Computed values

r²SCAN run on Ce6Ru2Hg (space group C2/m) finished: formation energy = -0.36 eV/atom
HSE06 run on alpha-quartz silica (space group P3221, #154), P-As pair (PSi–AsSi) finished: binding energy (positive if they attract) (Fermi level at the valence band's top) = -1.21 eV
HSE06 run on monoclinic AgMn6O24P7 (space group P21/m, #11) finished: calculated least direct gap = 4.04 eV
r²SCAN run on tetragonal PScY (space group I4/mmm, #139) finished: magnetisation = 0.21 T, spin polarisation at Fermi level = -22 %
r2SCAN, of the electrons alone, at long wavelengths run on columbite-type tin dioxide finished: birefringence = 0.042, refractive index = 2.052 [experimental value: SnO2 (cassiterite (rutile), P42/mnm): size of the birefringence 0.097 (at 589 nm); SnO2 (rutile, P42/mnm): refractive index 1.9968 (tetragonal)]
r²SCAN run on monoclinic Co4Ga2Sc3 (space group C2/m, #12) finished: mean Bader basin volume (Sc) = 12.0 Å³, mean Bader basin volume (Co) = 17.7 Å³, mean Bader basin volume (Ga) = 18.7 Å³
HSE06 + SOC run on tetragonal SeSiTh (space group I4/mmm, #139) finished: undoped Seebeck coefficient (300 K) = 22 μV/K
r²SCAN run on monoclinic Al3Ca3Cu (space group C2/m, #12) finished: width of hyperbolic range = 0.00 eV, mean interband ε2 from 800 to 2500 nm = 29
HSE06 run on sinoite (disilicon dinitride oxide), F-F pair (FO–FO) finished: net spin moment (charge +2) = 0 μB, net spin moment (charge 0) = 0 μB, net spin moment (charge -2) = 0 μB
PBEsol run on Na2LaSbS4 (space group P2/m) (remark: doubtful) finished: electron effective mass = 0.38 m_e
PBEsol run on tetragonal silicon ditelluride (space group I-42d, #122), +1.6% [001] uniaxial strain finished: calculated band gap = 0.73 eV
HSE06 run on Sr2Pt6BC (space group P4mm), 1 + 1 superlattice finished: calculated band gap = 0.00 eV
r2SCAN+rVV10 run on orthorhombic BeCl4Cs2 (space group Pnma, #62) finished: mean Bader basin volume (Cs) = 37.0 Å³, mean Bader basin volume (Be) = 1.8 Å³, mean Bader basin volume (Cl) = 33.3 Å³
HSE06 run on B2 CoGa (space group Pm-3m), at 5 GPa finished: density of states within about 0.2 eV of the Fermi level = 0.263 states/eV per atom, mean Fermi velocity = 3.843 10⁵ m/s
r²SCAN run on tetragonal Sc6SnZr (space group P4/mmm, #123) (remark: metallic, and in good metals electrons carry most of the heat) finished: bulk over shear modulus = 2.15, longitudinal sound speed = 4.94 km/s, transverse sound speed = 2.65 km/s, mean sound speed = 2.96 km/s, Debye temperature = 306 K, minimum lattice thermal conductivity = 0.69 W/(m K)
r2SCAN+rVV10 shifted to the HSE06 gap run on orthorhombic Ba2InTe5Y (space group Cmc21, #36) finished: refractive index at long wavelengths = 2.75, electronic permittivity = 7.56, refractive index at 589 nm = 3.12, birefringence at long wavelengths = 0.132, birefringence at 589 nm = 0.302, onset of direct absorption at 1 per μm = 1.53 eV
HSE06 run on mullite-type BiMn2O5 finished: calculated least direct gap = 2.63 eV, calculated band gap with spin-orbit coupling = 2.52 eV [experimental value: band gap 1.2 eV (approximate value)]
r²SCAN run on Hf2Zr (space group I4/mmm) finished: electrons outside the atoms per formula unit = 0.07
PBEsol run on rhombohedral IrLiSe2 (space group R-3m, #166) (remark: doubtful: two programs disagree under PBEsol) finished: lowest optical phonon at the zone centre (negative if imaginary) = 102.8 cm⁻¹
r²SCAN run on monoclinic GaNi4Y4 (space group C2/m, #12) finished: calculated band gap = 0.00 eV
r2SCAN with HSE06 band edges run on crystalline HfZrC2–a-HfO2 interface (remark: a learned potential made the glass; doubtful) finished: hole barrier = 3.353 eV
r²SCAN run on orthorhombic nickel bismuthide(110) slab (space group Cmcm, #63), outermost layer Bi, subsurface Ni finished: surface energy = 0.58 J/m2
r2SCAN+DMFT at 600 K with a fixed double counting run on cubic NiPt7 (space group Fm-3m, #225) finished: magnetic ions' share of the states at the poorer edge of the gap by DMFT, taken as 0 if there is no gap or a wide band sets it = 0.00 %
HSE06 run on orthorhombic AlAu2GaO4 (space group Pnnm, #58) finished: calculated band gap = 1.50 eV